DFT results

[DFT (PBEsol)] hexagonal BeZn2STe2 (space group P63mc): cell volume V (12 atoms) = 275.7 Å³
[DFT (PBE)] cubic CeTa3 (space group Pm-3m): cell volume V (4 atoms) = 83.36 Å³
[r²SCAN+rVV10] monoclinic KNi2AlO6 (space group Cm): cell volume V (20 atoms) = 254.6 Å³
[DFT (PBEsol)] tetragonal Ag2Pd2SnSb (space group P4mm): cell volume V = 110.1 Å³, number of formula units Z = 1
[DFT (PBE)] cubic KPt2 (space group Fd-3m): cell volume V (Z = 8) = 479.5 Å³, volume per atom = 19.98 Å³
[HSE06 hybrid DFT] hexagonal LaCu2Ga3 (space group P6/mmm): cell volume V (6 atoms) = 105.9 Å³, volume per atom = 17.64 Å³
[r2SCAN meta-GGA] monoclinic Sc5Mn (space group C2/m): cell volume V = 277.2 Å³, number of formula units Z = 2
[DFT (PBEsol)] monoclinic SnGe2SiSe4S4 (space group P2): cell volume V = 310.2 Å³, number of atoms in the cell = 12